With evGW0@r2SCAN, we obtain for BaSb$_{2}$O$_{4}$ (R$\bar{3}$m) a calculated E$_{g}$ of 3.16 eV.
Calculations on Ba$_{2}$PdBr$_{6}$ (P2$_{1}$/c) with hybrid DFT (HSE06) yield a calculated E$_{g}$ of 2.31 eV.